Calculated properties

r2SCAN+rVV10 run on YPtSi [Pnma] finished: unit-cell volume (12 atoms) = 221.5 Å³
r2SCAN meta-GGA run on wurtzstannite Cu₂ZnSnS₄ finished: unit-cell volume (Z = 2) = 317.0 Å³
r2SCAN+rVV10 run on CaPbP₂Se₆ [Pc] finished: unit-cell volume (Z = 2) = 507.4 Å³
SevenNet-l3i5 (machine-learned potential) run on hcp Ir finished: unit-cell volume = 29.10 Å³, number of atoms in the cell = 2
HISS run on Al₆P₂As₃Sb [P4̄m2] finished: unit-cell volume = 273.6 Å³, number of atoms in the cell = 12
r2SCAN meta-GGA run on BaCaTi₂O₆ [P4/mmm] finished: unit-cell volume = 120.8 Å³, number of formula units Z = 1, volume per atom = 12.08 Å³
r2SCAN meta-GGA run on LuTaSe₄ [P2/c] finished: unit-cell volume = 294.4 Å³, number of atoms in the cell = 12, volume per atom = 24.54 Å³
PBEsol+D3 run on BeCdSn₂P₄ [I4̄] finished: unit-cell volume (16 atoms) = 346.9 Å³